Simulation summary

| crystal | symmetry | case | method | surface energy γ [J m-2] |
|---|---|---|---|---|
| AgSi2P3(0 2 1) surface | Cc, No. 9 | - | r2SCAN+rVV10 | 0.9 |
| Mo3Si4 | I4/mmm | (001) surface | DFT-r2SCAN | 2.4 |